Simulation summary

r2SCAN shifted to the HSE06 gap gives N7 P4 Rb1 [No. 62] an index of refraction for a-polarized light (589 nm) of 1.97, a RI at 589 nm (along b) of 2.00 and an index of refraction along c at a wavelength of 589 nm of 1.96.
r2SCAN+rVV10 shifted to the HSE06 gap predicts that C8H18N4O5 [No. 5] has a refractive index at 589 nm in a direction 23° from the a axis of 1.60, a RI at 589 nm (along b) of 1.64 and a n at 589 nm along the indicatrix axis 22° from the crystallographic c axis of 1.68.
r2SCAN+U shifted to the HSE06 gap predicts that BaSr2Mn2Si4O14 [C2] has a principal refractive index at 589 nm (axis close to the bc-plane normal) of 1.76, a RI at 589 nm (along b) of 1.76 and a n at 589 nm along the indicatrix axis 5° from the crystallographic c axis of 1.83. Measurements on BaSr2Mn2Si4O14 (C2) find a refractive index of 1.775 (taikanite, at 589 nm, least principal value).
r2SCAN+rVV10 shifted to the HSE06 gap predicts that Cd1 Ge1 Se4 Tl2 [No. 121] has a refractive index at 589 nm (E ⊥ c) of 3.56 and an index of refraction along c at a wavelength of 589 nm of 3.41.
r2SCAN shifted to the HSE06 gap gives Ba1 O5 Sr2 Ti1 [No. 71] an index of refraction for a-polarized light (589 nm) of 2.08, a RI at 589 nm (along b) of 2.04 and an index of refraction along c at a wavelength of 589 nm of 2.07.
r2SCAN shifted to the HSE06 gap gives F1 H2 Na3 [No. 164] a refractive index at 589 nm (E ⊥ c) of 1.58 and an index of refraction along c at a wavelength of 589 nm of 1.56.
r2SCAN+rVV10 shifted to the HSE06 gap predicts that KC2O4N5·2H2O [P1] has a refractive index at 589 nm in a direction 51° from the a axis of 1.43, a n at 589 nm along the indicatrix axis 29° from the crystallographic c axis of 1.90 and an index of refraction at 29° to the b-axis for a wavelength of 589 nm of 1.99.
r2SCAN+rVV10 shifted to the HSE06 gap predicts that Cl2 F6 O2 Sb1 [No. 2] has a n at 589 nm along the indicatrix axis 43° from the crystallographic c axis of 1.48, a refractive index at 589 nm in a direction 36° from the a axis of 1.88 and an index of refraction at 45° to the b-axis for a wavelength of 589 nm of 2.19.
r2SCAN shifted to the HSE06 gap predicts that ThAl4C4 [I4/m] has a refractive index at 589 nm (E ⊥ c) of 3.26 and an index of refraction along c at a wavelength of 589 nm of 3.32.
r2SCAN+rVV10 shifted to the HSE06 gap predicts that Ga2TeS2 [Cc] has a refractive index at 589 nm in a direction 9° from the a axis of 2.70, a RI at 589 nm (along b) of 2.73 and a 589 nm index of refraction with vibration direction nearly normal to (001) of 2.79.
r2SCAN shifted to the HSE06 gap with spin–orbit coupling gives Y3TeI7 [P3m1] a refractive index at 589 nm (E ⊥ c) of 2.37 and an index of refraction along c at a wavelength of 589 nm of 2.27.
r2SCAN+rVV10 shifted to the HSE06 gap predicts that Br3 Ga1 [No. 14] has a RI at 589 nm (along b) of 1.92, a n at 589 nm along the indicatrix axis 6° from the crystallographic c axis of 1.93 and a principal refractive index at 589 nm (axis close to the bc-plane normal) of 1.94.
r2SCAN+U shifted to the HSE06 gap gives Co3 O6 Pa1 [No. 2] a refractive index at 589 nm in a direction 26° from the a axis of 1.91, a n at 589 nm along the indicatrix axis 50° from the crystallographic c axis of 2.18 and an index of refraction at 18° to the b-axis for a wavelength of 589 nm of 2.28.
r2SCAN+rVV10 shifted to the HSE06 gap gives I4 Na1 O12 Y1 [No. 9] a refractive index along a* (λ = 589 nm) of 2.01, a RI at 589 nm (along b) of 2.04 and an index of refraction along c at a wavelength of 589 nm of 2.09.
r2SCAN+rVV10 shifted to the HSE06 gap predicts that Cs2 Hg1 Si1 Te4 [No. 121] has a refractive index at 589 nm (E ⊥ c) of 2.90 and an index of refraction along c at a wavelength of 589 nm of 3.14.
r2SCAN shifted to the HSE06 gap predicts that Ag2 Mn1 O6 Tl2 [No. 12] has a n at 589 nm along the indicatrix axis 19° from the crystallographic c axis of 2.49, a RI at 589 nm (along b) of 2.71 and a refractive index at 589 nm in a direction 17° from the a axis of 2.80.
r2SCAN+rVV10 shifted to the HSE06 gap gives Br6 K1 Rb1 Th1 [No. 163] a refractive index at 589 nm (E ⊥ c) of 1.70 and an index of refraction along c at a wavelength of 589 nm of 1.69.
r2SCAN+rVV10 shifted to the HSE06 gap gives Cl6 In1 Rb1 Sn1 [No. 149] a refractive index at 589 nm (E ⊥ c) of 1.85 and an index of refraction along c at a wavelength of 589 nm of 1.80.
r2SCAN+rVV10 shifted to the HSE06 gap predicts that Br8 Na1 Pu1 Sn2 [No. 2] has a refractive index at 589 nm in a direction 38° from the a axis of 2.01, a n at 589 nm along the indicatrix axis 41° from the crystallographic c axis of 2.04 and an index of refraction at 49° to the b-axis for a wavelength of 589 nm of 2.05.
r2SCAN+U shifted to the HSE06 gap gives Cr1 F6 Li2 [No. 14] a refractive index at 589 nm in a direction 48° from the a axis of 1.60, a RI at 589 nm (along b) of 1.64 and a n at 589 nm along the indicatrix axis 21° from the crystallographic c axis of 1.67.
r2SCAN shifted to the HSE06 gap gives CeCuSe2 [P21/c] a refractive index at 589 nm in a direction 8° from the a axis of 2.97, a RI at 589 nm (along b) of 3.11 and a 589 nm index of refraction with vibration direction nearly normal to (001) of 3.22.
r2SCAN shifted to the HSE06 gap gives Y2BiF11 [Ibam] an index of refraction for a-polarized light (589 nm) of 1.59, a RI at 589 nm (along b) of 1.57 and an index of refraction along c at a wavelength of 589 nm of 1.52.
r2SCAN shifted to the HSE06 gap with spin–orbit coupling gives At4 Na2 Pb1 [No. 65] an index of refraction for a-polarized light (589 nm) of 2.98, a RI at 589 nm (along b) of 2.93 and an index of refraction along c at a wavelength of 589 nm of 3.71.
r2SCAN+rVV10 shifted to the HSE06 gap gives C4H8CuF2N2O2 [No. 14] a RI at 589 nm (along b) of 1.55, a refractive index at 589 nm in a direction 52° from the a axis of 1.61 and a n at 589 nm along the indicatrix axis 27° from the crystallographic c axis of 1.67.
r2SCAN shifted to the HSE06 gap predicts that NaBi3O4I2 [Amm2] has an index of refraction for a-polarized light (589 nm) of 2.58, a RI at 589 nm (along b) of 2.59 and an index of refraction along c at a wavelength of 589 nm of 2.41.
r2SCAN shifted to the HSE06 gap with spin–orbit coupling predicts that C10H12I4N2Pb [No. 14] has a refractive index at 589 nm in a direction 24° from the a axis of 2.45, a RI at 589 nm (along b) of 2.51 and a n at 589 nm along the indicatrix axis 24° from the crystallographic c axis of 2.51.
r2SCAN+rVV10 shifted to the HSE06 gap gives Ge1 Se1 [No. 87] a refractive index at 589 nm (E ⊥ c) of 3.93 and an index of refraction along c at a wavelength of 589 nm of 3.32. As measured, Ge1 Se1 (Pnma) has a refractive index of 4.25 (at 589 nm).
r2SCAN shifted to the HSE06 gap predicts that O7 Pu2 Ti2 [No. 12] has a n at 589 nm along the indicatrix axis 39° from the crystallographic c axis of 2.06, a n at 589 nm along the indicatrix axis 53° from the crystallographic c axis of 2.09 and an index of refraction at 33° to the b-axis for a wavelength of 589 nm of 2.11.
r2SCAN+rVV10 shifted to the HSE06 gap predicts that ordered Sn0.25Ge0.75Se [No. 6] has a refractive index at 589 nm in a direction 9° from the a axis of 4.58, a RI at 589 nm (along b) of 4.98 and a 589 nm index of refraction with vibration direction nearly normal to (001) of 5.07.
r2SCAN+rVV10 shifted to the HSE06 gap predicts that Br1 H1 Hf1 Se1 [No. 160] has a refractive index at 589 nm (E ⊥ c) of 2.95 and an index of refraction along c at a wavelength of 589 nm of 2.65.
r2SCAN+rVV10 shifted to the HSE06 gap gives TlLaZnSe3 [Cmcm] an index of refraction for a-polarized light (589 nm) of 2.91, a RI at 589 nm (along b) of 2.80 and an index of refraction along c at a wavelength of 589 nm of 2.79.
r2SCAN shifted to the HSE06 gap gives Ce6 S14 Si2 Ti1 [No. 143] a refractive index at 589 nm (E ⊥ c) of 2.60 and an index of refraction along c at a wavelength of 589 nm of 2.49.